At the HSE06 level, an oxygen vacancy defect in ordered Ba₀.₂Sr₀.₈TiO₃ [P4/mmm, #123] (2h site at (0.5, 0.5, 0.2)) (remark: further charges may be stable; The perfect crystal gains by a distortion that a defect or a carrier set off in another calculation, so it is probably unstable at 0 K, and these numbers are for the undistorted form) shows a double donor level (2+/+) above E_v of 3.29 eV, a double donor level (2+/+) below E_c of 0.00 eV, a donor level (+/0) above E_v of 3.29 eV and a donor level (+/0) below E_c of 0.00 eV.

According to r2SCAN, MoRu7 [P-6m2] has a ħω_p (intraband, unscreened) of 6.18 eV, a smallest principal value of unscreened ħω_p of 5.93 eV, a lowest plasmon energy of 10.85 eV, a solar absorptance of an opaque sample of 29 %, a daylight transmittance of a 10 nm film of 7 % and a spectral width of the hyperbolic regime of 0.00 eV.

In the lab, H2 (solid, P63/mmc) shows a longitudinal speed of sound of 2.19 km/s (polycrystal, 4.2 K) and a Debye temperature of 115 K (calorimetric, parahydrogen). According to r2SCAN+rVV10, H [P6₃/mmc, #194] has a B/G of 0.77, a P-wave velocity V_P of 3.57 km/s, a transverse wave speed c_T of 2.46 km/s, an average sound velocity of 2.68 km/s, a Debye temperature θ_D of 337 K and a κ_min of 0.85 W/(m·K).

At the r2SCAN level, Nb2O2(Se2O5)(SeO3)2 [Pc] shows a C46 of -5.8 GPa.

According to r2SCAN shifted to the HSE06 gap, RhSbSe₃ [Pnma, #62] has a computed offset of the absorption onset above the band gap of 0.50 eV, a direct absorption onset at α = 10 μm⁻¹ of 1.61 eV, a coefficient of direct absorption for 589 nm light of 47 per μm and a theoretical maximum power conversion efficiency of a 0.5 μm thick solar cell from direct absorption of 20.0 %.

According to r2SCAN, EuB₂S₄ [P2₁/c, #14] has a valence-band separation E_v1 − E_v2 within the VBM spin channel of 0.00 eV and a splitting between the highest spin-up and highest spin-down valence states of 1.98 eV.

According to r2SCAN, ScPuSe2 [R-3m] has a density of states at the Fermi energy of 0.93 per eV per atom.

At the r2SCAN level, CaAgSn₂ [P4/mmm, #123] shows a computed band-gap energy of 0.00 eV.

According to optB88-vdW, OsO₄ [I4̄2m, #121] (at 6 gigapascals) (remark: without LO-TO splitting) has a highest Γ-point phonon frequency of 987 cm-1.

According to r2SCAN, CaHf(BO₃)₂ [R3̄, #148] has a conduction-band effective mass of 1.70 m_e.

At the r2SCAN shifted to the HSE06 gap level, NaMg2CoH8 [P-3m1] shows a direct absorption onset at α = 1 μm⁻¹ of 3.87 eV, a computed offset of the absorption onset above the band gap of 0.85 eV, a direct absorption onset at α = 10 μm⁻¹ of 4.99 eV, a coefficient of direct absorption for 589 nm light of 0.00 per μm and a theoretical maximum power conversion efficiency of a 0.5 μm thick solar cell from direct absorption of 0.1 %.

According to r2SCAN, a neutral oxygen vacancy defect in BaZnOS [Cmcm, #63] (O-rich regime) has an energy of formation with atoms fixed at their unrelaxed positions of 5.17 eV and a total moment difference (final − initial) of 0.0 Bohr magnetons.

When YbBO3 (phase not stated) is measured, the refractive index is 1.822 (at 589 nm, greatest principal value) and the refractive index is 1.812 (at 589 nm, middle principal value). At the r2SCAN shifted to the HSE06 gap level, YbBO3 [R-3c] shows a real part of the refractive index at 589 nm with the electric field perpendicular to c of 1.77 and a refractive index along the c axis at 589 nm of 1.71.

According to PBEsol, NbCo4Ga3 [I4/mmm] has a ρ of 9.219 g/cm3, a ⟨d_NN⟩ of 2.494 Å, an a of 4.087 Å, a c of 11.60 Å and a mean distance d_avg of the 8 nearest atoms from the Nb site of 2.528 Å.

At the PBEsol level, Co2AlNi2 [C2/m] shows a lowest zone-center optical phonon frequency (negative if imaginary) of 192.7 cm-1.

According to r2SCAN with HSE06 band edges, Ca₅Ge₃ on a c-BN(001) substrate (remark: this method failed its lab check) has a Schottky barrier to the conduction band of 3.48 eV and a Schottky barrier to the valence band of 2.30 eV.